DFT results

With r²SCANh, we obtain for Sr8LuHf7N16 (C2/m) a unit cell volume (Z = 2) of 920.3 Å³.
Calculations on Ta4C3P (R-3m) with optPBE-vdW yield a unit cell volume (hexagonal axes, 24 atoms) of 302.6 Å³ and a volume per atom of 12.61 Å³.